- FeCs3Cl5 (space group I4/mcm, No. 140): r2SCAN+U+rVV10 energy above the ground-state hull 13 meV/atom, ρ_calc 3.48 g cm⁻³
- TlOsHCl6 (space group Cm): r2SCAN+rVV10 energy above the ground-state hull 55 meV/atom, cohesive energy Ec 3.13 eV atom⁻¹, ρ_calc 4.41 g cm⁻³, energy of formation including the spin-orbit interaction -0.761 eV atom⁻¹